Calculated properties

ZnCu3Ti8 in P4/mmm, #123; r2SCAN; principal component of the electric field gradient at the zinc site -1.65 ×10²¹ V/m²; asymmetry parameter of the electric field gradient at Zn 0.00; unsigned quadrupole coupling constant (QCC) of Zn 4.86 MHz; highest-frequency Zn NQR line 1.46 MHz
Co3Ta4 in P6/mmm, #191; r2SCAN; Ta 5d projected DOS at the Fermi level (states/eV per Ta atom) 0.94; Co 3d projected DOS at the Fermi level (states/eV per Co atom) 0.84
Ca2PbBaTe4 in P4/mmm, #123; PBEsol; volume per atom 34.9 Å³/atom
Rh4RuTi5 in P4/mmm, #123; r2SCAN; N(EF) 0.98 per eV per atom
In5S5Br in Pmn2_1, #31; r2SCAN; strongest IR peak position 219 cm⁻¹; integrated molar absorption coefficient of the strongest IR band 904 km/mol; total infrared absorption intensity 4415 km/mol; highest LO frequency of the IR-active modes 332 cm⁻¹
Ga2TeS2 in Cc, #9; HSE06; computed VBM–CBM gap 2.53 eV
La2CaSbN in P4/mmm, #123; r²SCAN+rVV10 (remark: metallic, and in good metals electrons carry most of the heat); ratio of bulk to shear moduli (K/G) 1.75; vl 4.68 km/s; transverse sound velocity 2.66 km/s; mean sound velocity vm 2.96 km/s; Debye temperature (ΘD) 302 K; lower limit of lattice thermal conductivity 0.65 W m⁻¹ K⁻¹
Ti6Mg22O27 in P-1, #2; HSE06; computed lowest direct bandgap 1.16 eV